Computed values

Task: estimate the DFT (r2SCAN) result for Ba3Cu4As4 in C2/m.
Answer: Re(ε) at 633 nm 7.5 and imaginary permittivity ε″ at 633 nm 14

Q: What does DFT (LDA) give for Al2PAsO8 in Cmmm (+1.2% shear strain between [001] and [100])?
A: The strain energy is 0.905 meV per atom and the shear stress τ is 2.883 GPa.

Q: What does DFT (r2SCAN) give for La2AgS4 in P2_1/c?
A: The vibrational Helmholtz energy A_vib at 50 K is 30 meV per atom, the vibrational Helmholtz energy A_vib at 100 K is 25 meV per atom, the vibrational Helmholtz energy A_vib at 200 K is 4 meV per atom, the vibrational Helmholtz energy A_vib at 298 K is -28 meV per atom, the vibrational Helmholtz energy A_vib at 600 K is -169 meV per atom and the vibrational Helmholtz energy A_vib at 1000 K is -415 meV per atom.

Q: What does r2SCAN+rVV10 with HSE06 band edges give for Cl incorporated on the Se sublattice in CsAs2Se3 in Pnma (4c site (0.09, 0.25, 0.59), most favorable growth conditions for this defect)?
A: The charge-state +1 formation energy (E_F at the VB maximum) is 0.03 eV, the charge-state 0 formation energy (E_F at the VB maximum) is 1.19 eV and the charge-state -1 formation energy (E_F at the VB maximum) is 2.47 eV.

Task: estimate the DFT (r2SCAN) result for Sc4CuAu2Zn in R-3m.
Answer: Sc–Cu nearest-neighbor distance 2.83 angstrom, Sc–Au nearest-neighbor distance 2.86 angstrom and Sc–Zn nearest-neighbor distance 2.91 angstrom

Q: What does HSE06 + SOC give for conduction-band electrons in AgGe2As3 in Cc?
A: The Seebeck coefficient at 300 K and a carrier concentration of 1e+18 cm⁻³ is 31 μV K⁻¹, the Seebeck coefficient at 300 K and a carrier concentration of 1e+19 cm⁻³ is 9 μV K⁻¹ and the Seebeck coefficient at 300 K and a carrier concentration of 1e+20 cm⁻³ is -56 μV K⁻¹.

Q: What does r2SCAN+rVV10 give for Cu2MoSe4 in I-42m (at 300 K)?
A: The 50% thermal conductivity accumulation frequency at 100 nm grain size is 50 cm^-1 and the 90% thermal conductivity accumulation frequency at 100 nm grain size is 107 cm^-1.

Q: What does DFT (r2SCAN) give for LaGaSe2 in Cm (remark: signs depend on the cell's orientation)?
A: The frequency-doubling coefficient d33 is -54.1 pm/V, the frequency-doubling coefficient d32 is 44.9 pm/V, the frequency-doubling coefficient d31 is 24.9 pm/V, the frequency-doubling coefficient d12 is 9.11 pm/V, the frequency-doubling coefficient d11 is 6.30 pm/V and the frequency-doubling coefficient d13 is 4.71 pm/V.

Task: estimate the DFT (r2SCAN) result for SmEr3S6 in P21/m.
Answer: bulk/shear modulus ratio 2.10, longitudinal sound velocity 4.62 km s⁻¹, speed of sound (transverse waves) 2.49 km s⁻¹, v_m 2.78 km s⁻¹, Debye temperature 292 K and κ_ph,min 0.66 W m-1 K-1

Q: What does DFT-PBEsol give for Ag2CuSbS4 in I-42m?
A: The elastic stiffness constant C33 is 91.53 GPa, the elastic stiffness constant C44 is 25.88 GPa, the polycrystalline Poisson's ratio ν (Hill average) is 0.377, the longitudinal wave speed c_L in a polycrystal is 4.277 km s⁻¹, the transverse elastic wave velocity in the polycrystal is 1.902 km s⁻¹ and the Debye temperature from elastic constants is 229.2 K.

Q: What does DFT (r2SCAN) give for La2AgInS5 in Cmc2_1?
A: The Ag–S nearest-neighbor distance is 2.47 angstrom, the In–S nearest-neighbor distance is 2.48 angstrom and the La–S nearest-neighbor distance is 2.95 angstrom.

Q: What does DFT (r2SCAN) give for Sr4Al6O12Te sodalite?
A: The root-mean-square displacement of Sr along one axis at 0 K is 0.045 angstrom, the root-mean-square displacement of Al along one axis at 0 K is 0.043 angstrom, the root-mean-square displacement of O along one axis at 0 K is 0.061 angstrom and the root-mean-square displacement of Te along one axis at 0 K is 0.049 angstrom.